DFT results

We ran r2SCAN on trigonal LiLuMg18Se16S4 [P3m1, trigonal] and found that its cell volume V is 809.6 Å³ and its number of formula units Z is 1. When YAB (YAl3B4O12) [R32] is calculated with r2SCAN, the cell volume V (hexagonal axes) is 539.0 Å³ and the number of atoms in the cell is 60. When rhombohedral chromium(III) sulfate [R-3, rhombohedral] is calculated with HSEsol, the cell volume V (hexagonal axes) is 1247 Å³ and the number of atoms in the cell is 102. When BaAg2PtSi [I4mm] is calculated with r2SCAN+rVV10, the cell volume V (Z = 2) is 216.9 Å³. When body-centered cubic niobium is calculated with r2SCAN, the cell volume V is 35.88 Å³, the number of atoms in the cell is 2 and the volume per atom is 17.94 Å³. When tetragonal barium titanate [P4mm, tetragonal] is calculated with r2SCAN, the cell volume V is 64.89 Å³ and the number of formula units Z is 1. We ran r2SCAN on Mg2Pt3Ge [R-3m] and found that its cell volume V (hexagonal axes, Z = 3) is 298.8 Å³. We ran r2SCAN on tetragonal chromium(II) oxide [P4_2/mmc, tetragonal] and found that its cell volume V (Z = 2) is 46.08 Å³. We ran HSE06 on orthorhombic ScInAl2N4 [Cmmm, orthorhombic] and found that its cell volume V is 165.0 Å³ and its number of atoms in the cell is 16. When Cu5Sn [C2/m] is calculated with HSE06, the cell volume V (12 atoms) is 163.3 Å³. When Cd4SnSe5 [I4/mmm] is calculated with PBEsol, the cell volume V is 462.3 Å³, the number of formula units Z is 2 and the volume per atom is 23.12 Å³. When rhombohedral ordered GeSe0.5Te0.5 [R3m, rhombohedral] is calculated with LDA, the cell volume V (hexagonal axes, 12 atoms) is 297.8 Å³. We ran SOGGA11 on tetragonal RuPtNiAl3 [P4mm, tetragonal] and found that its cell volume V (Z = 1) is 81.14 Å³. When hexagonal Nb4VSe8 [P6_3/mmc, hexagonal] is calculated with r2SCAN+rVV10, the cell volume V is 530.7 Å³ and the number of atoms in the cell is 26. We ran MACE-MPA-0+D3(BJ) (machine-learned potential) on In3GaSe2S2 [R3m] and found that its cell volume V (hexagonal axes) is 650.0 Å³ and its number of formula units Z is 3. We ran r2SCAN on Gd2S3-type yttrium oxide and found that its cell volume V (20 atoms) is 256.0 Å³ and its volume per atom is 12.80 Å³. We ran HSE06 on orthorhombic CaV2O4 [Cmcm, orthorhombic] (remark: not the ground state; doubtful) and found that its cell volume V is 279.3 Å³ and its number of formula units Z is 4. When Li2SiO3 [Cmc21] is calculated with SCAN, the cell volume V (24 atoms) is 232.8 Å³ and the volume per atom is 9.700 Å³. We ran r2SCAN on monoclinic ErAgW2O8 [C2/m, monoclinic] and found that its cell volume V (48 atoms) is 600.0 Å³. When rhombohedral Sc4RhInGa2 [R-3m, rhombohedral] is calculated with PBEsol, the cell volume V (hexagonal axes, Z = 3) is 446.2 Å³ and the volume per atom is 18.59 Å³. We ran PBEsol on monoclinic cobalt diphosphide [P2_1/c, monoclinic] and found that its cell volume V (Z = 4) is 151.7 Å³. When trigonal Ge2As2Te5 [P-3m1, trigonal] is calculated with rev-vdW-DF2, the cell volume V (9 atoms) is 255.6 Å³ and the volume per atom is 28.41 Å³. When orthorhombic Ba3Ge4 [Cmmm, orthorhombic] is calculated with r2SCAN, the cell volume V (Z = 8) is 1768 Å³. When La4CdPb [P-6m2] is calculated with r2SCAN, the cell volume V is 199.0 Å³ and the number of formula units Z is 1. We ran HSE12 on rhombohedral CsLi2Sb [R-3m, rhombohedral] and found that its cell volume V (hexagonal axes) is 384.7 Å³, its number of formula units Z is 3 and its volume per atom is 32.06 Å³. We ran PBEsol on Be4ZnTe5 [I-4m2] and found that its cell volume V (20 atoms) is 464.5 Å³. We ran HSE06+D3 on beta-SbO2 [C2/c] and found that its cell volume V (24 atoms) is 297.6 Å³. When Cu2Ga2Se2TeS [C2] is calculated with PBE0+SOC, the cell volume V is 360.4 Å³ and the number of formula units Z is 2. We ran r2SCAN on orthorhombic RuIr3 [Cmmm, orthorhombic] and found that its cell volume V is 112.1 Å³, its number of atoms in the cell is 8 and its volume per atom is 14.02 Å³. When ScPTe [P4/nmm] is calculated with PBEsol, the cell volume V (6 atoms) is 128.3 Å³. We ran SCAN on zinc-blende ZnSe [F-43m] and found that its cell volume V is 179.2 Å³, its number of formula units Z is 4 and its volume per atom is 22.39 Å³. When tetragonal U2Pd2In [P4/mbm, tetragonal] is calculated with PET-OMat-S (machine-learned potential) (remark: doubtful: it relaxed to a cell whose proportions differ from the given one's by over 8%), the cell volume V is 222.5 Å³ and the number of atoms in the cell is 10.